Simulation summary

Sc2MgAl5 (Amm2)
functional: r2SCAN
energy above the hull (EAH): 71 meV/atom
crystal binding energy relative to isolated atoms: 3.83 eV atom⁻¹
N(EF): 0.32 per eV per atom
bare electronic specific heat coefficient γ: 6.08 mJ/(mol K²)
ρ_calc: 2.90 g/cc

Mg3Rh2Ga4 (C2/m)
functional: r2SCAN
energy above the hull (EAH): 27 meV/atom
crystal binding energy relative to isolated atoms: 3.53 eV atom⁻¹
N(EF): 0.35 per eV per atom
bare electronic specific heat coefficient γ: 7.38 mJ/(mol K²)
ρ_calc: 6.28 g/cc